1. Sr₂Ag₃Zn₂ (C2/m): r²SCAN colour parameter L* 82, CIELAB red-green coordinate a* 1, CIELAB b* (+ yellow, − blue) 5, CIE 1976 a,b chroma 5